First-principles data

Compound; Space group; Functional; Volume of the unit cell (Z = 1) [Å³]; Volume per atom [Å³]
NbTiPb2O6; P4/mmm, #123; PET-OMat-S (machine-learned potential); 132.7; 13.27